DFT results

Within r2SCAN, Hf2W3Al (P-43m) is found to have an enthalpy of formation of -0.21 eV/atom. Within RPA@PBEsol, Mn$_{2}$Al$_{2}$Si (P$\bar{3}$m1) (remark: doubtful: it includes the strain energy of another functional's geometry) is found to have an enthalpy of formation of -0.22 eV/atom. Within r2SCAN, barium pernitride (BaN$_{2}$) (C2/c) is found to have an enthalpy of formation of -0.68 eV/atom. When it is measured, the formation enthalpy is -172 kJ/mol. Sr$_{4}$Zr$_{3}$O$_{10}$ (I4/mmm) was studied in r2SCAN, where its enthalpy of formation equals -3.48 eV/atom. RbTlSnI$_{4}$ (I4mm) was studied in r2SCAN+rVV10, where its enthalpy of formation equals -0.85 eV/atom. Within r2SCAN, SrRu4Ge6 (I-42m) is found to have an enthalpy of formation of -0.31 eV/atom. V$_{4}$MoGe$_{3}$ (I4/mcm) was studied in PBEsol, where its enthalpy of formation equals -0.38 eV/atom. Y4SnPTe2 (P2/m) was studied in r2SCAN+rVV10, where its enthalpy of formation equals -1.53 eV/atom. Within r2SCAN, FeCoNi$_{3}$ (Cmcm) is found to have an enthalpy of formation of -0.08 eV/atom. Within r2SCAN, Pt$_{2}$Cu$_{3}$ (R$\bar{3}$m) is found to have an enthalpy of formation of -0.14 eV/atom. Cs2TlGdF6 (Fm-3m) was studied in r2SCAN, where its enthalpy of formation equals -3.29 eV/atom. Within HSE06, InAl$_{4}$N$_{2}$P$_{3}$ (R3m) is found to have an enthalpy of formation of -0.57 eV/atom.